r²SCAN run on La2Ni3Ru(01-12) slab (space group R-3m, #166), top layer half a layer of Ni, then La finished: mean in-plane tensile surface stress = 2.8 N/m